Simulation summary

- ScHf2Ti3N6 (space group C2/m, no. 12): r2SCAN interband imaginary permittivity ε″ at 3 eV 2.5, interband imaginary permittivity ε″ at 5 eV 5.5
- Cu2MnGaTe4 (space group I-42m): r2SCAN + SOC Cu orbital moment for magnetization along the c axis -0.001 μB, orbital moment per Cu atom (M ∥ a) -0.007 μB
- K2TlTiBr6 (space group P-1, no. 2): r2SCAN+U+rVV10 enthalpy of formation -1.53 eV atom⁻¹
- β-Ga2O3 (space group C2/m, no. 12), (C_O–V_O) defect complex: HSE06 spin magnetic moment in the +2 charge state 0 μB, spin magnetic moment in the 0 charge state 0 μB, spin magnetic moment in the -2 charge state 0 μB
- Hf3NiRh2Ga2Al (space group Amm2): r2SCAN PDOS(E_F) of hafnium 5d orbitals per eV per atom of Hf 0.59, PDOS(E_F) of nickel 3d orbitals per eV per atom of Ni 0.42, PDOS(E_F) of rhodium 4d orbitals per eV per atom of Rh 0.48, PDOS(E_F) of gallium 4s orbitals per eV per atom of Ga 0.022, PDOS(E_F) of gallium 4p orbitals per eV per atom of Ga 0.41, PDOS(E_F) of aluminum 3p orbitals per eV per atom of Al 0.43
- V8GaC4 (space group C2/m, no. 12): PBEsol+DMFT at 600 K with a fixed double counting spectral weight on magnetic ions normalised to the total at the poorer edge of the DMFT energy gap, assigned 0 if there is no gap or a broad band sets it 0.00 %
- CsTa3O6(SeO3)2 (space group P-3m1), Mo on Ta's site, site 2d at 1/3 2/3 0.3: r2SCAN with HSE06 band edges (remark: further charges may be stable) E_ZPL (hole capture, initial charge -2) 3.01 eV, relaxation energy for hole capture in charge state -2 0.54 eV, ⟨ħω⟩ (h⁺ capture, initial q = -2) 86 meV, emission maximum assuming radiative hole capture by a center of charge -2 2.48 eV
- Sc4Pd2InGa (space group R-3m, no. 166): r2SCAN In quadrupolar coupling constant C_Q (absolute value) 50.2 MHz, highest pure quadrupole resonance frequency of indium 8.37 MHz, V_zz(Ga) 1.44 ×10²¹ V/m², electric field gradient asymmetry η at the gallium nucleus 0.00, Ga quadrupolar coupling constant C_Q (absolute value) 5.96 MHz, highest pure quadrupole resonance frequency of gallium 2.98 MHz